DFT results

HSE06 run on CoAuCu (P3m1) finished: calculated energy band gap = 0.00 eV
r2SCAN run on Am₄CeN₅ (R-3m) finished: dNN(Ce–N) = 2.46 Å, dNN(Am–N) = 2.47 Å
r2SCAN run on IrY₃Si₃ (C2/m) finished: ρ × λ (worst axis) = 38.9 ×10⁻¹⁶ Ω m²
r²SCAN+U run on Mg11Mo12O48 (P-1) finished: E_form = -2.28 eV per atom
r²SCAN shifted to the HSE06 gap run on Li2BaP2O7 (C2/c) finished: refractive index at 589 nm for light polarized along b = 1.62, refractive index for 589 nm light polarised at an angle of 4° to the a-axis = 1.63, n (λ = 589 nm, E nearly ⊥ ab) = 1.64
PET-OMat-S (machine-learned potential) run on Cu₃CoMg₂ (R-3m) finished: elastic stiffness coefficient c44 = 38.31 GPa, maximum zone-centre vibrational frequency of the computational cell = 318.3 cm-1, Poisson's ratio (Hill) = 0.299, polycrystalline P-wave velocity = 5.178 km/s, polycrystalline shear wave velocity = 2.772 km/s, Debye temperature ΘD from the average sound velocity = 382.4 K
r²SCAN+rVV10 shifted to the HSE06 gap run on TmTl₃Sb₂Se₆ (C2/m) finished: refractive index in the long-wavelength limit = 3.72, ε∞ = 13.8, refractive index at 589 nm = 4.99, long-wavelength Δn = 0.074, birefringence at 589 nm = 0.114, direct absorption edge (α = 1 μm⁻¹) = 1.57 eV
r2SCAN run on wilkmanite (Ni3Se4) (C2/m) finished: TC = 300 K, mean-field transition temperature TMF = 374 K, width of the magnon spectrum = 346 meV
r2SCAN run on NbZrPbAgO₆ (R3) finished: net magnetization = 0.00 Bohr magnetons per atom
r²SCANh run on SnGaInMgN₄ (Pc) finished: E_form = -0.43 eV per atom
r2SCAN run on OsCa₂O₆ (P-3), on the lattice of Sr2OsO6 finished: nearest-neighbor distance averaged over all atoms = 1.968 Å, ⟨dNN⟩ (Ca site, 12-fold coordination) = 2.801 Å
HSE06 run on Ga5AsSb4 (I-4), +1.5% biaxial strain in the (110) plane, other dimensions held finished: nearest-neighbor distance averaged over all atoms = 2.588 Å, d_min(Ga–first shell) = 2.505 Å, largest Ga–ligand distance in the first coordination shell = 2.692 Å
r2SCAN run on GaDy₃S₆ (Cmc2₁) finished: Ga-site Vzz = -2.69 ×10²¹ V/m², ηQ(Ga) = 0.93, magnitude of the Ga quadrupole coupling constant = 11.1 MHz, Ga NQR frequency ν_NQR (highest line) = 6.30 MHz
r2SCAN run on Ca2Pt4AgSi3 (P-4m2) finished: color coordinate L* = 81, a* (CIELAB colour) = -3, CIELAB b* = 14, CIELAB chroma C* = 15
r2SCAN run on HfLa₂N₂Se₂ (I4/mmm) finished: rigidity modulus = 65.5 GPa, elastic modulus (E) = 162 GPa, Poisson ratio = 0.24, mass density = 7.57 g/cm^3, modulus of hydrostatic compression = 94.6 GPa, universal elastic anisotropy (AU) = 0.91
r²SCAN+rVV10 shifted to the HSE06 gap run on C11H19N4O4P (P-1) finished: n (λ = 589 nm, E at 57° to c) = 1.64, n (λ = 589 nm, E at 38° to c) = 1.65, refractive index at 589 nm for light polarized at 42° to b = 1.75